First-principles data

Crystal	Method	Remark	Lattice vibrational entropy at 300 K [k_B per atom]	Zero-point energy [meV per atom]
amorphous titanium-calcium-tungsten (70 at.% Ti, 24 at.% Ca and 6 at.% W)	r2SCAN meta-GGA	a learned potential made the glass; the alloy has partly unmixed	4.16	30.5
melt-quenched amorphous IGTO (Sn:Ga:In = 46:34:20)	r2SCAN+rVV10	a learned potential made the glass	2.39	68.2
melt-quenched amorphous Al-Mg-B-Ti-O (cation ratio Al:Mg:B:Ti = 61:17:14:8)	r2SCAN+rVV10	a learned potential made the glass	1.65	92.9
amorphous cobalt-niobium (84 at.% Co and 16 at.% Nb)	r2SCAN meta-GGA	a learned potential made the glass; some cells are partly ordered	3.73	34.6
amorphous Ge19In11Se70	r2SCAN+rVV10	a learned potential made the glass	4.96	26.8
amorphous tungsten-nickel (64 at.% W and 36 at.% Ni)	r2SCAN meta-GGA	a learned potential made the glass; some cells are partly ordered	4.26	29.4
melt-quenched amorphous Si34.5Mg8.1O17.8N39.6	r2SCAN+rVV10	a learned potential made the glass	1.40	104
amorphous nickel-cobalt-phosphorus (82 at.% Ni, 12 at.% Co and 6 at.% P)	r2SCAN meta-GGA	a learned potential made the glass; some cells are partly ordered	3.64	36.7
melt-quenched amorphous Hf-Ti-Ta-O (cation ratio Hf:Ti:Ta = 67:25:8)	r2SCAN+rVV10	a learned potential made the glass	2.35	70.0
amorphous Si75C25 at 2.384 g/cm³	r2SCAN+rVV10	a learned potential made the glass	1.92	76.6
melt-quenched amorphous Si-La-Zr-O (cation ratio Si:La:Zr = 67:20:13)	r2SCAN+rVV10	a learned potential made the glass	2.03	90.0
melt-quenched amorphous antimony-selenium (38 at.% Sb and 62 at.% Se)	r2SCAN+rVV10	a learned potential made the glass	5.40	21.6
amorphous Si36B35Y29 oxide	r2SCAN+rVV10	a learned potential made the glass	1.85	101
melt-quenched amorphous germanium-tellurium-selenium (15 at.% Ge, 40 at.% Te and 45 at.% Se)	r2SCAN+rVV10	a learned potential made the glass	5.47	22.8
melt-quenched amorphous Si-P-K-O (cation ratio Si:P:K = 55:30:15)	r2SCAN+rVV10	a learned potential made the glass; the cells have voids	1.96	100
melt-quenched amorphous Hf19.7Si14.9O57.5N7.8	r2SCAN+rVV10	a learned potential made the glass	2.09	83.8
melt-quenched amorphous germanium-arsenic-selenium (29 at.% Ge, 38 at.% As and 33 at.% Se)	r2SCAN+rVV10	a learned potential made the glass	4.59	28.4
melt-quenched amorphous Ta-Sr-Zr-Si-O (cation ratio Ta:Sr:Zr:Si = 59:18:18:5)	r2SCAN+rVV10	a learned potential made the glass	2.50	70.1
melt-quenched amorphous C:H (7 at.% H, density 2.408 g/cm³)	r2SCAN+rVV10	a learned potential made the glass	0.611	176
melt-quenched amorphous B-Mg-Si-O (cation ratio B:Mg:Si = 69:21:10)	r2SCAN+rVV10	a learned potential made the glass	1.59	118
melt-quenched amorphous Hf-Zr-Al-La-O (cation ratio Hf:Zr:Al:La = 54:26:15:5)	r2SCAN+rVV10	a learned potential made the glass	2.32	69.9
melt-quenched amorphous tin-tellurium (11 at.% Sn and 89 at.% Te)	r2SCAN+rVV10	a learned potential made the glass	6.24	15.7
amorphous copper-molybdenum (58 at.% Cu and 42 at.% Mo)	r2SCAN meta-GGA	a learned potential made the glass; the alloy has partly unmixed; some cells are partly ordered	4.09	30.7
melt-quenched amorphous Si-Na-K-O (cation ratio Si:Na:K = 50:35:15)	r2SCAN+rVV10	a learned potential made the glass; the cells have voids	2.35	83.2
amorphous Sb24As10Te58Se8	r2SCAN+rVV10	a learned potential made the glass	5.94	18.1
melt-quenched amorphous B0.857C0.143:H (9 at.% H, density 2.095 g/cm³)	r2SCAN+rVV10	a learned potential made the glass	0.832	136
melt-quenched amorphous germanium-tellurium (17 at.% Ge and 83 at.% Te)	r2SCAN+rVV10	a learned potential made the glass	5.98	18.2
a-Hf0.82Zr0.1La0.08O0.94N0.68	r2SCAN+rVV10	a learned potential made the glass	2.54	66.2
melt-quenched amorphous Hf-doped La2O3 (17 cation % Hf)	r2SCAN+rVV10	a learned potential made the glass	3.13	50.4
melt-quenched amorphous Si37.1La3.2O20.9N38.8	r2SCAN+rVV10	a learned potential made the glass	1.43	106
amorphous Si84Ca16 oxynitride with 18% N	r2SCAN+rVV10	a learned potential made the glass	1.70	100
melt-quenched amorphous Ta-La-Si-Ti-O (cation ratio Ta:La:Si:Ti = 53:21:18:8)	r2SCAN+rVV10	a learned potential made the glass	2.43	74.1